Calculated properties

## Cr2Ga0.75Al0.25C (No. 194), randomly mixed alloy
r2SCAN results
average first-neighbour Cr–Ga interatomic distance: 2.70 angstrom
average first-neighbour Cr–Al interatomic distance: 2.70 angstrom
average NN distance d(Ga–Ga): 2.96 angstrom
average first-neighbour Ga–Al interatomic distance: 2.94 angstrom
average NN distance d(Al–Al): 2.94 angstrom